Computed values

Formula; Space group; System; Functional; Remark; Result; measured
weberite Na2CuFeF7; C2/c, #15; -; r2SCAN+U; -; "Cu 3d PDOS per atom integrated over occupied states 9.1; mean energy of the filled copper 3d states measured from the valence band edge -2.91 eV; Fe 3d PDOS per atom integrated over occupied states 5.5; mean energy of the filled iron 3d states measured from the valence band edge -5.97 eV; F 2p PDOS per atom integrated over occupied states 5.7; mean energy of the filled fluorine 2p states measured from the valence band edge -3.14 eV"; -
Pd3Cd; I4/mmm, #139; -; r2SCAN; -; "ε″ (interband, 0.5 eV) 50; ε″ (interband, 0.75 eV) 36; ε″ (interband, 1 eV) 30; ε″ (interband, 1.25 eV) 28; ε″ (interband, 1.5 eV) 25; ε″ (interband, 2 eV) 19"; -
cubic LaAlO3 (110)/bixbyite Dy2O3 (110) interface; -; -; r2SCAN+rVV10; -; "work of interfacial separation 1.67 J m⁻²; closest atomic contact across the interface 2.20 Å; interface dipole potential step ΔV 1.14 eV"; -
RbNbB2O6; Pmn2_1, #31; -; r2SCAN; signs depend on the cell's orientation; "ionic Pockels coefficient r33 -1.89 pm/V; ionic Pockels coefficient r13 1.38 pm/V; ionic Pockels coefficient r23 0.70 pm/V; ionic Pockels coefficient r51 -1.08 pm/V; ionic Pockels coefficient r42 -0.31 pm/V"; -
Al2O3; P4/m, #83; -; HSE06; -; calculated smallest direct gap 6.67 eV; Al2O3 (α (sapphire), R-3c): band gap = 8.8 eV
SbH; C2/m, #12; -; r2SCAN+rVV10; -; "electron effective mass along b 0.18 m_e; m_e* at 6° from a 0.34 m_e; effective electron mass at 6° to the ab-plane normal 3.7 m_e"; -
Pb2VO4; I4/mmm; -; RPA@r2SCAN; -; ΔE_f -1.73 eV atom⁻¹; -
Y5HfN6; C2/m, #12; -; r2SCAN; metallic, and in good metals electrons carry most of the heat; "electron thermal conductivity k_e at 300 K (WF law) 40 W/m-K; B/G ratio 1.33; v_l 7.30 km s⁻¹; shear sound velocity 4.47 km s⁻¹; mean sound speed 4.93 km s⁻¹; Debye temperature 610 K; minimum lattice thermal conductivity κ_min 1.6 W/m-K"; -
CrV4Se8; F-43m; -; r2SCAN; -; "site-resolved magnetic moment (Cr) 3.20 μB; site-resolved magnetic moment (V) 1.67 μB"; -
Sr2MgSi2O7; P21/c; -; r2SCAN; -; "Si 3p PDOS per atom integrated over occupied states 0.9; mean energy of the filled silicon 3p states measured from the valence band edge -3.50 eV; O 2p PDOS per atom integrated over occupied states 5.3; mean energy of the filled oxygen 2p states measured from the valence band edge -1.94 eV"; -
K3CaCr2O8H; C2/m, #12; -; HSE06; -; maximum magnitude of the atomic-sphere moment μ(Cr) 0.77 μB; -
Mn4RhS8; C2/m, #12; -; r2SCAN; -; elastic stiffness constant C46 -3.3 GPa; -
LaSnOTe2; P4/nmm, #129; -; HSE06; -; calculated E_g (with SOC) 0.00 eV; -
LuTaO4; I41/a; -; HSE06+BSE; doubtful; "exciton binding energy (lowest direct state) 0.827 eV; spectral position of the lowest-energy bright exciton 5.608 eV; index of refraction at 589 nm (excitons included) 2.173"; -
InAl3PAs3; Pmm2; -; HSE06; -; calculated minimum direct energy gap 1.988 eV; -
Cd2SnO4; Pbam; +1.2% biaxial strain in the (100) plane; PBEsol; -; "strain energy 2.518 meV/atom; mean in-plane stress σ_∥ (positive = tensile) 2.619 GPa"; -
orthorhombic Pt3Si; -; -; r2SCAN; -; "average on-site force constant of Pt 154 N/m; average on-site force constant of Si 175 N/m"; -
InTaSe2; P-6m2, #187; -; r2SCAN; -; "crystallographic density D_x 7.89 g/cc; decomposition energy (negative if stable) -13 meV/atom; cohesive energy 4.60 eV atom⁻¹; total DOS at the Fermi energy 0.39 per eV per atom"; -
Ba3Ru2IrO9 (01-12); R-3m, #166; terminated by half a layer of O, with BaO beneath; r2SCAN; -; out-of-plane displacement of outer oxygen atoms (positive away from the slab centre) -0.22 Å; -
Ba2ZnTeO6; R-3m; (0001) surface, ending in half a plane of Zn over Ba, from the bulk band edges; HSE06; -; surface ionization energy 5.67 eV; -
HfPtO4; I4_1md, #109; -; PBEsol; -; atomic volume 11.7 A^3/atom; -
Ag3Au2Sn; Fddd, #70; -; r2SCAN; -; "shortest Ag–Ag bond length 2.93 Å; closest Ag–Au contact distance 2.93 Å; closest Au–Sn contact distance 2.93 Å"; -
C12H18Br4; Cc; S on Br's site, site 4a at 0.29 0.46 0.64; r2SCAN+rVV10 with HSE06 band edges; -; "(+1/0) donor level above the valence band 0.03 eV; (+1/0) donor level below the conduction band 5.33 eV; (0/-1) acceptor level above the valence band 2.78 eV; (0/-1) acceptor level below the conduction band 2.57 eV"; -
Y6Fe2Pd; Immm; -; r2SCAN; -; "average Bader volume per Y atom 21.6 Å^3; average Bader volume per Fe atom 27.7 Å^3; average Bader volume per Pd atom 39.9 Å^3"; -
Rb2NaUI6; P2_1/c, #14; -; r2SCAN+U; -; "closest U–I contact distance 3.14 Å; closest Na–I contact distance 3.18 Å; closest Rb–I contact distance 3.68 Å"; -
NiB4O7; Cmcm; -; HSE06; -; "high-frequency relative permittivity 3.17; index of refraction (n) 1.78; Δn 0.036; reflectance in the transparent region below the gap 0.079; electronic contribution to the polarizability 8.96 Å³ per formula unit"; -
NiAs-type TiSe; P6_3/mmc, #194; -; r2SCAN+SOC; -; Ti orbital magnetic moment (spin quantization axis along c) -0.022 μB; -
AuGaTe2; Pna2_1, #33; -; r2SCAN+rVV10; -; "occupied Te 5s band center relative to the Fermi level -12.00 eV; Te 5p PDOS per atom integrated over occupied states 4.3; occupied Te 5p band center relative to the Fermi level -3.51 eV"; -
YCuMgSe3; P21/m; electrons; HSE06+SOC; -; "maximum power factor divided by relaxation time at 300 K 3.4 ×10¹⁰ W/(m K² s); maximum power factor divided by relaxation time at 600 K 9.1 ×10¹⁰ W/(m K² s); maximum power factor divided by relaxation time at 900 K 17 ×10¹⁰ W/(m K² s)"; -
MnCrTiO6; P4_2nm, #102; -; r2SCAN+U; -; "N_v at 300 K 1.7e+20 cm^-3; VB1–VB2 splitting in the spin channel of the VBM 0.00 eV; ΔE to VB top of opposite spin 0.29 eV"; -
8H perovskite NaBa4Ru3O12; -; -; r2SCAN; -; "AFM ordering temperature (T_N) 224 K; mean-field ordering temperature 471 K; paramagnetic Curie temperature θ_p -496 K; energy span of the magnon dispersion 116 meV; maximum magnon velocity 24 km s⁻¹; min. magnon speed 16 km s⁻¹"; -
AcMgH5; Cmcm, #63; -; r2SCAN; -; "conduction-band density-of-states effective mass 0.62 m_e; conduction band effective density of states N_c at 300 K 1.2e+19 cm^-3; energy difference between the first and second conduction bands 1.14 eV; effective mass of a hole (m*_h) 0.94 m_e; hole DOS mass m_dh 2.6 m_e; N_v at 300 K 1.1e+20 cm^-3"; -